## Ba2 Bi1 H1 in P4/nmm
hybrid DFT (HSE06) results
theoretical band gap: 1.13 eV

## Ba1 F6 Si1 in R-3m
DFT (r2SCAN) results
hole mass (in the ab plane): 5.4 m_e
hole mass (along c): 3.3 m_e

## anti-Ruddlesden-Popper Ca4Sb2O
hybrid DFT (HSE06) results
theoretical least direct gap: 1.84 eV
theoretical band gap with spin-orbit coupling: 1.34 eV

## Bi1 P1 in C2/m
r²SCAN+rVV10 results
unscreened plasma energy of free electrons: 5.76 eV
least unscreened plasma energy over polarisations: 1.28 eV
lowest plasmon: 15.18 eV
plasmonic quality −ε1/ε2 at 633 nm: 0.34
sunlight absorbed by an opaque piece: 36 %

## In1 N5 Sc3 Y1 in Imm2
DFT (PBEsol) results
remark: doubtful
mean electronic relative permittivity: 10.46
long-wavelength refractive index (mean over directions): 3.233

## Cu1 Pt1 Zr2 in P2_1/m
DFT (r2SCAN) results
bulk modulus: 148 GPa

## Ca1 F6 Pd1 in R-3
DFT (r2SCAN) results
mean on site force constant (Ca): 129 N/m
mean on site force constant (Pd): 807 N/m
mean on site force constant (F): 148 N/m

## Eu3 In1 P3 in Pnma
r²SCAN+rVV10 results
energy of formation: -1.20 eV per atom

## Al1 H2 K1 Mg3 O12 Si3 in P1
DFT (r2SCAN) results
electrons per atom (filled shells, Si 3p): 0.9
band centre from the valence band top (filled shells, Si 3p): -4.66 eV
electrons per atom (filled shells, O 2p): 5.3
band centre from the valence band top (filled shells, O 2p): -2.54 eV

## Cs1 F12 K2 Mo3 in R-3m
hybrid DFT (HSE06) results
sizes of the largest moments within atomic spheres (Mo): 1.69 μB

## Cr1 Nb5 in Cmmm
DFT (PBEsol) results
energy of formation: 0.06 eV per atom

## Sr2RhGe in R3m
r²SCAN+rVV10 results
remark: metallic, and in good metals electrons carry most of the heat
electronic thermal conductivity by Wiedemann Franz at 300 K (r2SCAN): 21 W/(m K)
bulk over shear modulus: 3.14
longitudinal sound speed: 3.09 km/s
transverse sound speed: 1.46 km/s
mean sound speed: 1.64 km/s
Debye temperature: 153 K
minimum lattice thermal conductivity: 0.33 W/(m K)

## B2 In1 O6 Sc1 in R-3, O(i), under the most favorable growth conditions for the defect
r²SCAN with HSE06 band edges results
formation energy with Fermi level at valence band top (charge +2): 2.46 eV
formation energy with Fermi level at valence band top (charge +1): 2.67 eV
formation energy with Fermi level at valence band top (charge 0): 3.62 eV
formation energy with Fermi level at valence band top (charge -1): 6.39 eV
formation energy with Fermi level at valence band top (charge -2): 8.93 eV

## Al1 Ga1 La1 Y1 in F-43m
DFT (r2SCAN) results
states at the Fermi level: 0.37 per eV per atom

## Ti2Nb3Si4 in P21/c
DFT (r2SCAN) results
resistivity times mean free path along worst axis: 25.9 ×10⁻¹⁶ Ω m²

## Nb2 O6 Ra1 in P2_1/c
r²SCAN shifted to the HSE06 gap results
refractive index at long wavelengths: 2.13
electronic permittivity: 4.55
refractive index at 589 nm: 2.19
birefringence at long wavelengths: 0.076
birefringence at 589 nm: 0.092
Abbe number: 27